Crystal  Symmetry  Functional  Remark  Result
TlPt2O4  P-1  r²SCAN  -  unit-cell volume (14 atoms) 181.0 Å³
LiCaCuAl  F-43m  SevenNet-l3i5 (machine-learned potential)  -  unit cell volume 289.7 Å³; number of formula units Z 4
YSn2  Fd-3m  r²SCAN  -  unit-cell volume (24 atoms) 653.4 Å³
Sr5Sn2  C2/c  r²SCAN  -  unit cell volume (28 atoms) 1186 Å³; volume per atom 42.35 Å³
Cu2HgSnS2Se2  C2  r²SCAN  -  conventional cell volume (Z = 2) 367.5 Å³
rutile GeO2  P42/mnm  PBEsol  -  unit-cell volume 56.64 Å³; number of atoms in the cell 6
BaSr3Au4Sn4  C2/m  PET-MAD-S 1.6 (machine-learned potential)  doubtful: it relaxed to a cell whose proportions differ from the given one's by over 8%  conventional cell volume 706.3 Å³; number of formula units Z 2; volume per atom 29.43 Å³
ordered KNaBa0.5Sr0.5O2  P-3m1  r²SCAN  -  cell volume 185.9 Å³; number of atoms in the cell 10
jagüéite (Cu2Pd3Se4)  -  PBEsol  -  volume of the conventional unit cell (Z = 2) 304.2 Å³; volume per atom 16.90 Å³
hexagonal Ge2Sb2Te5  P-3m1  rev-vdW-DF2  -  unit cell volume (Z = 1) 270.3 Å³
ordered Ga0.25Al0.75As  Pmm2  HSE06  -  unit cell volume 183.6 Å³; number of atoms in the cell 8
In2Al5As4Bi3  R3m  PET-MAD-S 1.6 (machine-learned potential)  -  cell volume V (hexagonal axes) 1185 Å³; number of formula units Z 3
La2YMg  Pmmm  r2SCAN+SOC  -  cell volume V 133.2 Å³; number of formula units Z 1
LiBaSb  P63/mmc  r2SCAN+rVV10  -  unit cell volume 189.8 Å³; number of formula units Z 2; volume per atom 31.63 Å³
Ag2Al2SeS3  C2  HSE06  -  unit cell volume 354.0 Å³; number of formula units Z 2
Na4CoRh3O8  R-3m  r2SCAN+U  -  unit cell volume (hexagonal axes) 498.7 Å³; number of formula units Z 3